Calculated properties

According to r2SCAN with HSE06 band edges, Zr on Si's site in CaZrSi2O7 (C2) (in the growth that favours it most) has a formation energy in the +1 charge state with the Fermi level at the valence band maximum of 0.38 eV, a formation energy in the 0 charge state with the Fermi level at the valence band maximum of 1.52 eV, a formation energy in the -1 charge state with the Fermi level at the valence band maximum of 7.47 eV and a formation energy in the -2 charge state with the Fermi level at the valence band maximum of 13.71 eV.
At the PBEsol level, the (010) surface of CuPbAsO4 (P-1) (11.4 Å film) shows a surface electron affinity of 3.65 eV.
At the HSE06 level, the vacancy–yttrium complex ($\mathrm{V_{La}}$–$\mathrm{Y_{La}}$) in A-type lanthanum sesquioxide shows a metastable E(2-/3-) - E$_{VBM}$ of 1.14 eV and a metastable E$_{CBM}$ - E(2-/3-) of 4.16 eV.
At the r²SCAN level, Al3 Os1 U2 (P6$_{3}$/mmc, hexagonal) (remark: without LO-TO splitting) shows a highest phonon wavenumber at q = 0 (without LO–TO splitting) of 427 cm^-1.
At the r²SCAN level, Ga3AlP2Sb2 (P3m1) shows an a-axis lattice constant of 4.089 Å, a lattice parameter c of 13.50 Å, a volumetric mass density of 4.602 g/cc and a mean nearest-neighbour distance of 2.462 Å.
According to r2SCAN+rVV10, B$_{0.67}$Si$_{0.33}$O$_{1.09}$N$_{0.383}$ glass (remark: a learned potential made the glass) has a harmonic heat capacity at 500 K of 1.13 J/(g K) and a harmonic heat capacity at 600 K of 1.23 J/(g K).
According to r²SCAN, a gold dopant on an iridium site ($\mathrm{Au_{Ir}}$) (site 1 of 2) in Ir1 Ta1 (Pmma, orthorhombic) (1 in 12) has an a-axis lattice constant of 13.79 Å, a b-axis lattice constant of 2.856 Å, a lattice parameter c of 4.852 Å, an average distance from the dopant site to its 12 nearest neighbors of 2.837 Å and a change in cell volume per atom of 0.452 %.
According to r²SCAN, Cu1 Ga2 Mg1 Sr1 (Imm2, orthorhombic) has an unscreened Drude plasma frequency ħω_p of 5.19 eV, an unscreened plasma energy (minimum over polarisation directions) of 4.68 eV, a ħω of the lowest plasmon of 12.20 eV, a Q$_{LSP}$ (−ε′/ε″) at 633 nm of 0.05, a solar absorptance of an opaque sample of 38 % and a visible light transmittance of a 10 nm film of 22 %.
At the r²SCAN level, Co3 Mn1 Ta2 (R-3m, rhombohedral) shows a mean atomic volume of 12.9 Å³ per atom.
At the r²SCAN level, Ir5 Nb4 V1 (P4/mmm, tetragonal) shows a calculated E$_{gap}$ with SO coupling of 0.00 eV.
According to r2SCAN+rVV10, the hexagonal carbon(0001)/C49 zirconium disilicide (010) interface, lattice match 4 has an ideal work of separation of 1.29 J m-2, a shortest nearest-neighbor distance across the interface of 2.47 Å and a contact potential difference Φ(film) − Φ(substrate) of 1.04 eV.
According to r2SCAN+U, double perovskite NiMnSc$_{2}$O$_{6}$ has a magnetization M of 0.50 Bohr magnetons per atom.
At the r2SCAN+rVV10 shifted to the HSE06 gap level, Ba2 Se3 (I4$_{1}$md, tetragonal) shows a calculated absorption onset energy minus bandgap of 0.01 eV, a direct absorption edge (α = 10 μm⁻¹) of 4.21 eV, an α at 589 nm (direct transitions only) of 4.0 per μm and an ideal PCE at 0.5 μm absorber thickness (direct transitions only) of 28.3 %.
At the bond-order (force field) level, Cd4 Se1 Te3 (P-43m, cubic) (-1.6% biaxial strain in the (001) plane) shows an energy difference ΔE with respect to the unstrained lattice of 2.914 meV per atom and a mean in-plane stress σ$_{∥}$ (positive = tensile) of -0.933 GPa.
According to r²SCAN, La6 O12 Rh1 (R-3, rhombohedral) has a stiffness coefficient c$_{11}$ of 197 GPa, a stiffness coefficient c$_{12}$ of 103 GPa, a stiffness coefficient c$_{13}$ of 86.8 GPa, a stiffness coefficient c$_{33}$ of 201 GPa, a stiffness coefficient c$_{44}$ of 51.6 GPa and a stiffness coefficient c$_{14}$ of 0.5 GPa.
According to r²SCAN, Pd3 Ti1 Zn1 (C2/c, monoclinic) has an E$_{form}$ of -0.59 eV atom⁻¹.
According to r2SCAN+rVV10, a (10-11) slab of Sc1 Ti1 (P-6m2, hexagonal) has a surface energy γ of 1.73 J m-2.
At the r²SCAN level, As2 Ba1 O6 (P-31m, trigonal) (temperature: 300) shows a phonon thermal conductivity κ$_{ph}$ in the direction where it is highest, from the Boltzmann equation with r2SCAN at 300 K of 13.90 W/m-K, an average LTC at 300 K excluding isotope scattering, from r2SCAN Boltzmann transport calculations of 11.11 W/m-K, a four-phonon scattering rate of heat-carrying phonons normalized to their total rate at 300 K (Boltzmann equation, r2SCAN functional) of 4.3 %, a phonon mean-free-path at a normalised accumulated thermal conductivity of 0.5 at 300 K (Peierls–Boltzmann equation, r²SCAN) of 20.9 nm, a lattice thermal conductivity along the a axis at 300 K from the Boltzmann transport equation with r2SCAN of 13.90 W/m-K and a phonon thermal conductivity along b at 300 K from r²SCAN Boltzmann transport calculations of 13.90 W/m-K.
At the LDA level, potassium tellurate(VI) (I4/mmm, tetragonal) (on the lattice of Rb2TeO4) shows a calculated E$_{g}$^dir of 1.753 eV.
At the r2SCAN with HSE06 band edges level, a selenium self-interstitial ($\mathrm{Se_{i}}$) in Mg3 S2 Se1 (Immm, orthorhombic) (in the growth that favours it most) shows a formation energy ΔE$_{f}$ with the Fermi level at the center of the bandgap of 2.52 eV.
At the r2SCAN+rVV10 level, tungsten tetrabromide oxide (I4, tetragonal) (-0.75% biaxial strain in the (001) plane) shows an average electron effective mass of 0.94 m₀.
At the r²SCAN level, MgAg2PbSe4 (I-42m) (remark: without LO-TO splitting) shows a highest phonon wavenumber at q = 0 (without LO–TO splitting) of 281 cm^-1.
According to r²SCAN, Ba2Sr2Pt3 (C2/m) has a (ρλ)_max (worst transport axis) of 72.3 ×10⁻¹⁶ Ω m².
At the r²SCAN level, TaNi2 on In2AsP(110) shows an interface energy of 0.76 J m-2.